Simulation summary

ordered Cs0.5K0.5CdF3 (space group #123) by DFT-r2SCAN → magnitude of the K quadrupole coupling constant 0.125 MHz, highest NQR transition frequency for K 0.062 MHz, principal EFG component Vzz at the Cd site -0.144 ×10²¹ V/m², ηQ(Cd) 0.00
cesium indium pyrophosphate (space group #14) by DFT-r2SCAN → magnitude of the In quadrupole coupling constant 44.8 MHz, highest NQR transition frequency for In 7.26 MHz
CuRb2CsO2 (space group #139) by r2SCAN+rVV10 → magnitude of the Rb quadrupole coupling constant 16.7 MHz, highest NQR transition frequency for Rb 8.35 MHz, principal EFG component Vzz at the Cu site -10.8 ×10²¹ V/m², ηQ(Cu) 0.00, magnitude of the Cu quadrupole coupling constant 57.3 MHz, highest NQR transition frequency for Cu 28.6 MHz
ZnV (space group #123) by DFT-r2SCAN → magnitude of the Zn quadrupole coupling constant 18.0 MHz, highest NQR transition frequency for Zn 5.41 MHz
KCrF3 (space group P4/mmm) by r2SCAN+U → magnitude of the Cr quadrupole coupling constant 34.2 MHz, highest NQR transition frequency for Cr 17.1 MHz
SnGaCuRhLa (space group #129) by DFT-r2SCAN → magnitude of the Ga quadrupole coupling constant 28.3 MHz, highest NQR transition frequency for Ga 14.1 MHz, principal EFG component Vzz at the Sn site 1.68 ×10²¹ V/m², ηQ(Sn) 0.00
W6VNb (space group #65) by DFT-r2SCAN → magnitude of the V quadrupole coupling constant 1.25 MHz, highest NQR transition frequency for V 0.266 MHz
C16H18Au2Cl2S2 (space group P21/c) by r2SCAN+rVV10 → magnitude of the Cl quadrupole coupling constant 35.2 MHz, highest NQR transition frequency for Cl 17.6 MHz
Al2AuSr (space group #63) by DFT-r2SCAN → magnitude of the Al quadrupole coupling constant 7.40 MHz, highest NQR transition frequency for Al 2.21 MHz
Rh2NbCa (space group #123) by DFT-r2SCAN → magnitude of the Nb quadrupole coupling constant 12.9 MHz, highest NQR transition frequency for Nb 2.15 MHz, principal EFG component Vzz at the Rh site -6.03 ×10²¹ V/m², ηQ(Rh) 0.00
PdSBrCl (space group #2) by r2SCAN+rVV10 → magnitude of the Br quadrupole coupling constant 619 MHz, highest NQR transition frequency for Br 310 MHz, principal EFG component Vzz at the Cl site -11.4 ×10²¹ V/m², ηQ(Cl) 0.43, magnitude of the Cl quadrupole coupling constant 22.6 MHz, highest NQR transition frequency for Cl 11.6 MHz
MgMn(SeO4)2 (space group I-4m2) by r2SCAN+U → magnitude of the Mn quadrupole coupling constant 2.71 MHz, highest NQR transition frequency for Mn 0.814 MHz
β-Zr2N2S by DFT-r2SCAN → magnitude of the N quadrupole coupling constant 0.250 MHz, highest NQR transition frequency for N 0.188 MHz, principal EFG component Vzz at the S site 1.81 ×10²¹ V/m², ηQ(S) 0.00, magnitude of the S quadrupole coupling constant 3.04 MHz, highest NQR transition frequency for S 1.52 MHz
BiZrHf (space group #62) by DFT-r2SCAN → magnitude of the Zr quadrupole coupling constant 28.5 MHz, highest NQR transition frequency for Zr 7.55 MHz, principal EFG component Vzz at the Bi site 12.6 ×10²¹ V/m², ηQ(Bi) 0.74, magnitude of the Bi quadrupole coupling constant 129 MHz, highest NQR transition frequency for Bi 20.5 MHz
Ruddlesden–Popper Ti2Nd2O5S2 by DFT-r2SCAN → magnitude of the S quadrupole coupling constant 2.39 MHz, highest NQR transition frequency for S 1.19 MHz
GaZn3La2Ge4 (space group #115) by DFT-r2SCAN → magnitude of the Ga quadrupole coupling constant 26.2 MHz, highest NQR transition frequency for Ga 13.1 MHz